* K2ThBr4Cl2 (No. 12): r2SCAN+rVV10 shifted to the HSE06 gap photon energy hν at the 1 per micron onset of direct absorption 5.61 eV, theoretical offset of the absorption onset above the band gap 0.23 eV, photon energy hν at the 10 per micron onset of direct absorption 5.73 eV, coefficient of direct absorption for 589 nm light 0.00 per μm, ideal solar conversion efficiency of a 0.5 micron thick PV cell without phonon-assisted absorption 0.0 %
* GaOF (Pmmn): r2SCAN+rVV10 shifted to the HSE06 gap photon energy hν at the 1 per micron onset of direct absorption 5.17 eV, theoretical offset of the absorption onset above the band gap 0.09 eV, photon energy hν at the 10 per micron onset of direct absorption 6.58 eV, coefficient of direct absorption for 589 nm light 0.00 per μm, ideal solar conversion efficiency of a 0.5 micron thick PV cell without phonon-assisted absorption 0.0 %
* Hg3(BO3)2 (R-3c): r2SCAN+rVV10 shifted to the HSE06 gap photon energy hν at the 1 per micron onset of direct absorption 4.14 eV, theoretical offset of the absorption onset above the band gap 0.25 eV, photon energy hν at the 10 per micron onset of direct absorption 4.19 eV, coefficient of direct absorption for 589 nm light 0.00 per μm, ideal solar conversion efficiency of a 0.5 micron thick PV cell without phonon-assisted absorption 0.0 %
* SrMnTeO6 (No. 149): r2SCAN+U shifted to the HSE06 gap photon energy hν at the 1 per micron onset of direct absorption 4.33 eV, theoretical offset of the absorption onset above the band gap 0.08 eV, photon energy hν at the 10 per micron onset of direct absorption 4.48 eV, coefficient of direct absorption for 589 nm light 0.00 per μm, ideal solar conversion efficiency of a 0.5 micron thick PV cell without phonon-assisted absorption 0.0 %